Computed values

[r²SCAN] Ti₄ZnInN₂ (P-6m2): unscreened Drude plasma energy = 2.43 eV, smallest eigenvalue of the unscreened plasma frequency tensor = 1.97 eV, lowest-energy plasmon = 14.69 eV, solar absorptivity of the opaque material = 44 %, luminous transmittance T_lum for a 10 nm thin film = 22 %, bandwidth of hyperbolic dispersion = 0.00 eV
[r²SCAN] LaCu2Al9 (I41/amd): unscreened Drude plasma energy = 4.26 eV, smallest eigenvalue of the unscreened plasma frequency tensor = 3.62 eV, lowest-energy plasmon = 14.76 eV, plasmonic quality factor −ε_1/ε_2 at 633 nm = 1.0, solar absorptivity of the opaque material = 22 %, luminous transmittance T_lum for a 10 nm thin film = 16 %
[r²SCAN] UCuP2 (I4/mmm): unscreened Drude plasma energy = 3.24 eV, smallest eigenvalue of the unscreened plasma frequency tensor = 1.34 eV, lowest-energy plasmon = 18.01 eV, solar absorptivity of the opaque material = 49 %, luminous transmittance T_lum for a 10 nm thin film = 22 %, bandwidth of hyperbolic dispersion = 0.00 eV
[r²SCAN] Sr₂Ir₅B₄ (Fmmm): unscreened Drude plasma energy = 3.44 eV, smallest eigenvalue of the unscreened plasma frequency tensor = 3.24 eV, lowest-energy plasmon = 15.18 eV, solar absorptivity of the opaque material = 52 %, luminous transmittance T_lum for a 10 nm thin film = 24 %, bandwidth of hyperbolic dispersion = 0.00 eV
[r²SCAN+rVV10] BaZr₄S₈ (R-3m): unscreened Drude plasma energy = 2.68 eV, smallest eigenvalue of the unscreened plasma frequency tensor = 0.70 eV, lowest-energy plasmon = 1.34 eV, width of the transparent region above the plasmon frequency = 0.90 eV, solar absorptivity of the opaque material = 69 %, luminous transmittance T_lum for a 10 nm thin film = 76 %
[r²SCAN] Sr₂Pt₄GaSb₃ (P-4m2): unscreened Drude plasma energy = 4.57 eV, smallest eigenvalue of the unscreened plasma frequency tensor = 3.63 eV, lowest-energy plasmon = 13.51 eV, plasmonic quality factor −ε_1/ε_2 at 633 nm = 0.36, solar absorptivity of the opaque material = 42 %, luminous transmittance T_lum for a 10 nm thin film = 36 %
[r²SCAN] YCu4In6 (I-42m): unscreened Drude plasma energy = 4.32 eV, smallest eigenvalue of the unscreened plasma frequency tensor = 3.83 eV, lowest-energy plasmon = 11.86 eV, plasmonic quality factor −ε_1/ε_2 at 633 nm = 0.38, solar absorptivity of the opaque material = 31 %, luminous transmittance T_lum for a 10 nm thin film = 13 %
[r²SCAN] TaIr₂ (Cmmm): unscreened Drude plasma energy = 3.82 eV, smallest eigenvalue of the unscreened plasma frequency tensor = 2.81 eV, lowest-energy plasmon = 14.63 eV, solar absorptivity of the opaque material = 43 %, luminous transmittance T_lum for a 10 nm thin film = 13 %, bandwidth of hyperbolic dispersion = 0.00 eV
[r²SCAN] Sr₂NiIn₂ (C2/m): unscreened Drude plasma energy = 3.19 eV, smallest eigenvalue of the unscreened plasma frequency tensor = 1.77 eV, lowest-energy plasmon = 10.54 eV, plasmonic quality factor −ε_1/ε_2 at 633 nm = 0.49, solar absorptivity of the opaque material = 40 %, luminous transmittance T_lum for a 10 nm thin film = 37 %
[r²SCAN] USbS (P4/nmm): unscreened Drude plasma energy = 4.18 eV, smallest eigenvalue of the unscreened plasma frequency tensor = 0.61 eV, lowest-energy plasmon = 16.56 eV, solar absorptivity of the opaque material = 50 %, bandwidth of hyperbolic dispersion = 0.61 eV
[r²SCAN] Sc₄ZrN₄ (I4/m): unscreened Drude plasma energy = 3.33 eV, smallest eigenvalue of the unscreened plasma frequency tensor = 2.57 eV, lowest-energy plasmon = 13.89 eV, plasmonic quality factor −ε_1/ε_2 at 633 nm = 0.34, solar absorptivity of the opaque material = 54 %, luminous transmittance T_lum for a 10 nm thin film = 62 %
[r²SCAN] Y₄Ru₃Rh (Pmmm): unscreened Drude plasma energy = 6.19 eV, smallest eigenvalue of the unscreened plasma frequency tensor = 5.89 eV, lowest-energy plasmon = 11.55 eV, plasmonic quality factor −ε_1/ε_2 at 633 nm = 0.17, solar absorptivity of the opaque material = 41 %, luminous transmittance T_lum for a 10 nm thin film = 39 %